First-principles data

CsCuS$_6$ (P$\bar{1}$) was studied in BEEF-vdW, where its unit cell volume (32 atoms) equals 922.2 Å³.

Within DFT (PBEsol), hexagonal vanadium diboride is found to have a unit-cell volume of 22.99 Å³, a number of formula units Z of 1 and a volume per atom of 7.662 Å³.

HfZrGe$_2$O$_8$ (I$\bar{4}$m2) was studied in SevenNet-0 (machine-learned potential), where its unit cell volume equals 289.1 Å³ and its number of formula units Z equals 2.

Within DFT (PBE), TiC$_2$O$_6$ (C222) is found to have a conventional cell volume of 209.2 Å³ and a number of formula units Z of 2.